DFT results

When the 155Gd Mössbauer effect in orthorhombic Co2GdIn (space group Pmma, #51) is calculated with DFT (r2SCAN), the δ(Gd) relative to the SmPd3 source is 0.32 mm/s, the quadrupole coupling eQV_zz at the Gd site is 3.83 mm/s, the zz component of the Gd electric-field-gradient tensor in its principal axis system is 8.71 ×10²¹ V/m² and the electric field gradient asymmetry η at the gadolinium nucleus is 0.74. We ran DFT (r2SCAN) on the 155Gd Mössbauer effect in orthorhombic gadolinium oxycarbonate (space group Cmcm, #63) and found that its δ(Gd) relative to the SmPd3 source is 0.56 mm/s, its quadrupole coupling eQV_zz at the Gd site is -2.95 mm/s, its zz component of the Gd electric-field-gradient tensor in its principal axis system is -6.70 ×10²¹ V/m² and its electric field gradient asymmetry η at the gadolinium nucleus is 0.45. We ran DFT (r2SCAN) on the 155Gd Mössbauer effect in orthorhombic CuGd2Ni2 (space group Immm, #71) and found that its δ(Gd) relative to the SmPd3 source is 0.06 mm/s, its quadrupole coupling eQV_zz at the Gd site is 4.06 mm/s, its zz component of the Gd electric-field-gradient tensor in its principal axis system is 9.23 ×10²¹ V/m² and its electric field gradient asymmetry η at the gadolinium nucleus is 0.21. We ran DFT (r2SCAN) on the 155Gd Mössbauer effect in monoclinic GdO8TlW2 (space group C2/c, #15) and found that its δ(Gd) relative to the SmPd3 source is 0.57 mm/s, its quadrupole coupling eQV_zz at the Gd site is 5.19 mm/s, its zz component of the Gd electric-field-gradient tensor in its principal axis system is 11.8 ×10²¹ V/m² and its electric field gradient asymmetry η at the gadolinium nucleus is 0.40.